DFT results

orthorhombic PtGe(011)/trigonal Pr2O3(01-11) interface by r²SCAN+rVV10 => minimum distance across the interface d_min 1.84 angstrom, interface dipole 1.71 eV
Bi2Mg2La (space group P-3m1) by r²SCAN+rVV10 => density of states at the Fermi energy including spin-orbit interaction 0.51 per eV per atom
NiV2O10P2 (space group P21/c), 600 K by r²SCAN+U => median free path ℓ of the phonons that carry heat 16 nm, median phonon group velocity (heat-carrying modes) 3.6 km s⁻¹, median lifetime of heat-carrying phonons 3.8 ps
Mo2Ni2Ge3Si (space group Pm) by LDA (remark: doubtful: it includes the strain energy of another functional's geometry) => E_form -0.18 eV/atom
ordered WS1.5Te0.5 (space group Cm), 2D slab, 1-layer slab by LDA => calculated minimum direct energy gap 1.617 eV
FeMnMg14O16 (space group Pmmm) by r²SCAN+U => shear modulus 122 GPa, modulus of elasticity 293 GPa, Poisson's coefficient ν 0.21, ρ_calc 3.86 g/cm3, bulk modulus under hydrostatic loading 166 GPa, universal elastic anisotropy (A_U) 0.13
Na4MgTeO6 (space group C2), N on O's site, site 4c at 0.2 0.65 0.71 by HSE06 => (+/0) defect level above the top of the valence band 1.28 eV, (+/0) defect level below the bottom of the conduction band 3.33 eV, (0/-) defect level above the top of the valence band 2.98 eV, (0/-) defect level below the bottom of the conduction band 1.62 eV
cubic Ho2O3(100)/monoclinic TaON(100) interface by r²SCAN+rVV10 with HSE06 band edges (remark: 4f levels left out) => hole barrier from Ho2O3 into TaON -0.129 eV, electron barrier from TaON into Ho2O3 2.33 eV
alpha-titanium nitride iodide (space group Pmmn), O_I by HSE06 => (0/-) defect level above the top of the valence band 0.00 eV, (0/-) defect level below the bottom of the conduction band 0.55 eV
HoCoC2 (space group Amm2) by r2SCAN => single-axis rms displacement u_rms (Ho, 298 K) 0.064 angstrom, single-axis rms displacement u_rms (Co, 298 K) 0.062 angstrom, single-axis rms displacement u_rms (C, 298 K) 0.068 angstrom
NaPb (space group I41/acd) by r²SCAN shifted to the HSE06 gap with spin–orbit coupling => calculated optical absorption onset relative to E_g 0.17 eV, direct-transition absorption onset at α = 10 × 10⁴ cm⁻¹ 0.74 eV, α_direct at λ = 589 nm 72 per μm, ideal solar conversion efficiency of a 0.5 micron thick PV cell without phonon-assisted absorption 5.4 %
In8RhCa2 (space group P4/mmm) by r2SCAN => shear modulus 32.1 GPa, modulus of elasticity 80.6 GPa, Poisson's coefficient ν 0.25, ρ_calc 6.90 g/cm3, bulk modulus under hydrostatic loading 54.6 GPa, universal elastic anisotropy (A_U) 0.06
In0.75Al0.25P/In0.3125Al0.6875As on GaAs(110) by HSE06 with spin–orbit coupling => electron barrier from In0.75Al0.25P into In0.3125Al0.6875As -0.101 eV, hole barrier from In0.75Al0.25P into In0.3125Al0.6875As -0.270 eV, calculated band gap of In0.75Al0.25P 1.93 eV, calculated band gap of In0.3125Al0.6875As 1.56 eV
HgCd4S4Te(100) (space group Imm2), film thickness 8.5 Å by PBEsol => CBM depth below vacuum 4.42 eV
K3TaF8 (space group P63mc) by HSE06 => calculated minimum vertical gap between the valence and conduction bands 5.89 eV, calculated band gap with SOC 5.83 eV, calculated minimum direct band gap with spin-orbit coupling 5.83 eV
HfPd5Cu2 (space group I4/mmm), (100) surface, 10.0 Å film by r²SCAN+SOC => average DOS within approximately ±0.2 eV of the Fermi level 0.243 states/eV per atom
Sc2SrSe4 (space group Fd-3m), with the lattice vectors of SrLu2Se4 by PBEsol => lowest zone-centre optic mode frequency (negative when imaginary) 60.93 cm-1, mean high-frequency relative permittivity 6.661, directionally averaged long-wavelength refractive index 2.581, birefringence (n_e − n_o) 0.000
CrPb3O6 (space group Cmc21) by r²SCAN+rVV10 => nearest-neighbour Cr–O distance 1.62 angstrom, nearest-neighbour Pb–O distance 2.27 angstrom
AlCa3P3 (space group Pnma), P_Al by r²SCAN with HSE06 band edges => (-/2-) defect level above the top of the valence band 1.40 eV, (-/2-) defect level below the bottom of the conduction band 0.16 eV
NiCdMg3Ca2S7 (space group R3m) by HSE06 => calculated minimum vertical gap between the valence and conduction bands 2.80 eV
CoLaSrO4 (space group Cmcm) by HSE06 => calculated band gap 2.56 eV
MnLi2F5 (space group C2/c) by r²SCAN+U => mean atoms-in-molecules (AIM) charge on Li 0.92 e, mean atoms-in-molecules (AIM) charge on Mn 2.04 e, mean atoms-in-molecules (AIM) charge on F -0.78 e
Ti3Se4(10-10) (space group P63/m) by PBEsol => surface energy σ 0.81 J/m²
Ga3La2Sr (space group P4/mmm) by AM05 => E_form -0.48 eV/atom
ordered InAs0.5P0.5 (space group I-42d) by r2SCAN => temperature coefficient of the conduction band edge at 300 K (fixed lattice) -0.08 meV/K, zero-point shift ΔE_CBM excluding lattice expansion -12 meV, fixed-lattice ΔE_CBM(300 K) -31 meV
Co3MnB2 (space group Fmm2) by SevenNet-0 (machine-learned potential) => highest Γ-point phonon frequency of the simulation cell 532.6 cm-1
CaAg2TlCl8 (space group P2/m) by r²SCAN+rVV10 => hole effective mass along [010] 1.1 m_e, hole effective mass at 8° from the normal to the ab plane 15 m_e, hole effective mass m_h* at 8° from [100] 28 m_e
Ca2Pt2AlSn3 (space group Cm) by r2SCAN => elastic modulus c44 68.9 GPa, elastic modulus c55 38.8 GPa, elastic modulus c66 39.1 GPa, elastic modulus c15 -6.7 GPa, elastic modulus c25 -1.0 GPa, elastic modulus c35 -3.4 GPa
NbUCsO6 (space group P21/c) by r²SCAN shifted to the HSE06 gap with spin–orbit coupling => index of refraction for b-polarized light (589 nm) 1.84, n (λ = 589 nm, E nearly ⊥ ab) 1.86, index of refraction at 4° to the a-axis for a wavelength of 589 nm 1.91
PaLi2F6 (space group P-31m) by r2SCAN => net spin moment 0.11 μB/atom
MgCuMo2O8 (space group P2) by PBEsol => E_form -1.95 eV/atom
VInO3 (space group C2) by r²SCAN+U => average volume per atom 11.7 Å³ per atom